{"formula": "I41/amd TiO2(101) on F-43m BN(110)", "xc": "r2SCAN+rVV10 with HSE06 band edges", "valence band offset ΔEv (positive if lower in the substrate) [eV]": -1.82, "conduction band offset ΔEc (positive if lower in the substrate) [eV]": -4.01}
{"formula": "CdTe (110)/InGaO₃ (10-12) heterojunction", "xc": "r2SCAN+rVV10 with HSE06 band edges", "valence band offset ΔEv (positive if lower in the substrate) [eV]": 3.00, "conduction band offset ΔEc (positive if lower in the substrate) [eV]": 0.990}